| formula | symmetry | system | theory | remark | cleavage energy [J/m2] |
|---|---|---|---|---|---|
| Hf₂S₃Se₃Sn | Cm, #8 | freestanding sheet, 2 ML | PET-OMat-S+D3(BJ) (machine-learned potential) | - | 0.40 |
| Se₂Ta | P6₃/mmc, #194 | freestanding sheet, layer count 1 | PBE | doubtful: it includes the strain energy of another functional's geometry | -0.08 |